Computed values

FePt3Ni4 (space group Immm); r2SCAN; volume of the unit cell 203.1 Å³; number of formula units Z 2
erbium arsenide (ErAs) (space group Fm-3m); r2SCAN; cell volume 189.8 Å³; number of formula units Z 4; volume per atom 23.72 Å³
GeBi2Sb2S7 (space group P3m1); r2SCAN+rVV10; unit cell volume (Z = 1) 291.0 Å³
anticotunnite sodium sulfide; PET-OMAD-S (machine-learned potential); unit-cell volume (Z = 4) 253.1 Å³
MgAgCu2 (space group I-4m2); EAM (force field); conventional cell volume 127.8 Å³; number of formula units Z 2
KCu3S2 (space group P-3m1); r2SCAN+rVV10; volume of the conventional unit cell 134.0 Å³; number of atoms in the cell 6; volume per atom 22.34 Å³
Ti2Fe4SnC (space group R-3m); PET-OMat-S (machine-learned potential); unit-cell volume (hexagonal axes) 292.7 Å³; number of formula units Z 3; volume per atom 12.20 Å³
CaFe5As3 (space group P21/m); r2SCAN; conventional cell volume 273.8 Å³; number of atoms in the cell 18; volume per atom 15.21 Å³
PbGe7 (space group Pmm2); LDA; unit cell volume 376.9 Å³; number of formula units Z 2
AgIn (space group P4/mmm); revPBE+D3(BJ); cell volume 39.23 Å³; number of formula units Z 1
KBaVO3(SeO3) (space group Pbcm); r2SCAN; conventional cell volume (40 atoms) 699.2 Å³
YZr2Ni3Al3 (space group Amm2); PBE; volume of the conventional unit cell 301.9 Å³; number of formula units Z 2
CuPTe3 (space group P42/mnm); PBEsol; unit cell volume (Z = 4) 527.2 Å³; volume per atom 26.36 Å³
ScCuCoGa (space group F-43m); SevenNet-0 (machine-learned potential); conventional cell volume 225.4 Å³; number of atoms in the cell 16
ceria (CeO2); PBE+D3; cell volume (12 atoms) 161.9 Å³
Ru3PtNi2 (space group P3m1); AM05; cell volume V (6 atoms) 76.63 Å³
HfTa8Pt8AuAl9 (space group P31m); r2SCAN; volume of the unit cell (27 atoms) 500.3 Å³
copper germanate (CuGeO3) (space group P21/c); r2SCAN; cell volume (Z = 4) 204.4 Å³
SrBaZr2O6 (space group Amm2); PBE; unit cell volume 296.9 Å³; number of formula units Z 2
Co4Se7S (space group R3); PBEsol; unit cell volume (hexagonal axes) 552.7 Å³; number of atoms in the cell 36
In3AlGa2P3As3 (space group P31c); r2SCAN; cell volume (Z = 2) 581.8 Å³
InSb2S4Cl (space group C2/m); SCAN; unit cell volume 793.0 Å³; number of formula units Z 4
Pd5Se4 (space group P21/c); r2SCAN+rVV10; conventional cell volume (18 atoms) 333.7 Å³
V12Al3C8 (space group P63/mcm); r2SCAN; cell volume (Z = 2) 495.9 Å³